First-principles data

crystal & space group & method & remark & result \\
\hline
K2PdH3Cl & Amm2 & hybrid DFT (HSE06) & - & unit-cell volume (Z = 2) 280.6 Å³ \\
RbKH2I4 & I4 & MACE-MPA-0 (machine-learned potential) & - & unit-cell volume (48 atoms) 1809 Å³ \\
HgZnSe2 & P3m1 & RPBE & - & unit-cell volume 113.0 Å³; number of formula units Z 1 \\
Tl4MgBr6 & P4/mnc & r2SCAN+rVV10 & - & unit-cell volume (22 atoms) 676.9 Å³ \\
SnGeSi2O8 & R3m & MACE-MPA-0 (machine-learned potential) & - & unit-cell volume (hexagonal axes) 753.7 Å³; number of formula units Z 3 \\
Al3GaTe10 & P1 & PET-OMAD-S+D3(BJ) (machine-learned potential) & - & unit-cell volume 398.9 Å³; number of formula units Z 1; volume per atom 28.50 Å³ \\
Ti2TaW3 & Cmmm & TM & - & unit-cell volume (Z = 2) 193.8 Å³ \\
La3NiN3 & P4/mmm & DFT (PBEsol) & - & unit-cell volume 119.3 Å³; number of atoms in the cell 7; volume per atom 17.04 Å³ \\
Co3Pt & Pm-3m & HSEsol & - & unit-cell volume 48.67 Å³; number of atoms in the cell 4 \\
WMo2Si6 & C222 & DFT (r2SCAN) & - & unit-cell volume 239.9 Å³; number of atoms in the cell 18 \\
Au2SnSTe2 & P3m1 & rev-vdW-DF2 & - & unit-cell volume 147.7 Å³; number of formula units Z 1 \\
KBeH3 & Immm & DFT (r2SCAN) & - & unit-cell volume (Z = 4) 391.8 Å³; volume per atom 19.59 Å³ \\
γ-TeO2 & - & PET-OMAD-S+D3(BJ) (machine-learned potential) & doubtful: it relaxed to a cell whose proportions differ from the given one's by over 8% & unit-cell volume 164.4 Å³; number of formula units Z 4 \\
HgCdSn2Sb4 & I-4 & hybrid DFT (HSE06) & - & unit-cell volume 557.1 Å³; number of formula units Z 2; volume per atom 34.82 Å³ \\
PtWSe3 & P21/c & r2SCAN+rVV10 & - & unit-cell volume 1291 Å³; number of atoms in the cell 60 \\
ZrTe & F-43m & DFT (r2SCAN) & - & unit-cell volume 273.6 Å³; number of atoms in the cell 8 \\
TaPt & Pm-3m & hybrid DFT (HSE06) & - & unit-cell volume 33.48 Å³; number of atoms in the cell 2 \\
Ag2InAlSe4 & C2 & DFT (PBEsol) & - & unit-cell volume 410.5 Å³; number of formula units Z 2 \\
4H-Au & P63/mmc & DFT (r2SCAN) & - & unit-cell volume (4 atoms) 70.36 Å³ \\
RuOCl2F & Immm & r2SCAN+rVV10 & - & unit-cell volume (40 atoms) 806.4 Å³ \\
La3PuO7 & Cmcm & r2SCAN+U & - & unit-cell volume 710.2 Å³; number of formula units Z 4; volume per atom 16.14 Å³ \\
Co2AlGe2 & P-3m1 & DFT-LDA & - & unit-cell volume 64.85 Å³; number of atoms in the cell 5 \\
GaAlO3 & I4/mcm & DFT (PBE) & - & unit-cell volume (20 atoms) 195.2 Å³ \\
K2NaI3 & Immm & DFT (PBEsol) & - & unit-cell volume 474.7 Å³; number of atoms in the cell 12 \\